Calculated properties

crystal & space group & case & method & result \\
\hline
Cs$_2$EuSnCl$_6$ & Fm$\bar{3}$m & 151Eu Mössbauer effect & r²SCAN+rVV10 & isomer shift against EuF3 (Eu) -12.7 mm/s; quadrupole coupling (Eu) 0.00 mm/s \\
Hf$_2$NbGe & P4/mmm & - & r2SCAN & formation energy -0.4 eV/atom \\
Rb$_3$TlIn$_2$O$_6$ & C2/m & - & r2SCAN & rms displacement along one axis at 0 K (Rb) 0.045 Å; rms displacement along one axis at 0 K (Tl) 0.030 Å; rms displacement along one axis at 0 K (In) 0.034 Å; rms displacement along one axis at 0 K (O) 0.058 Å \\
Y2Ti2O7 & C2/m & - & the RPA on formation and cohesion (on r²SCAN's orbitals) & cohesive energy by the RPA 6.71 eV per atom \\
YMgGa$_4$ & Immm & - & r2SCAN & nearest neighbours (Ga–Ga) 2.61 Å; nearest neighbours (Mg–Ga) 2.87 Å; nearest neighbours (Y–Ga) 3.01 Å \\
LaRh$_2$Si$_2$ & I4/mmm & - & r2SCAN & lattice constant a 4.125 Å; lattice constant c 10.34 Å; density 7.568 g/cm³; mean distance to the nearest neighbour 2.569 Å; shortest distance between two atoms 2.409 Å \\
Sc$_2$AsPS$_8$ & P1 & - & LDA & hole mass (harmonic mean over directions) 1.196 m_e; energy of mixing from ScPS4 and ScAsS4 in the P-1 structure 2.714 meV/atom \\
La$_7$BBr$_{12}$ & R$\bar{3}$ & - & r²SCAN+rVV10 & mean electron effective mass 1.10 m_e \\